C14 YOs2 in P63/mmc, (10-12) surface / r2SCAN+rVV10 / surface energy σ: 2.49 J m⁻²
Zn2NBr in No. 33, (1 0 0) slab, 6.2 Å film / HSE06 (remark: doubtful: it includes the strain energy of another functional's geometry) / surface energy σ: 0.49 J m⁻²
PdAsSe in No. 198, (1 1 0) slab, Se termination above Pd2AsSe / r²SCAN / surface energy σ: 0.76 J m⁻²
orthorhombic MgSiN2 in Pna21, (100) surface, ending in N over MgSi, N and N / r²SCAN / surface energy σ: 2.11 J m⁻²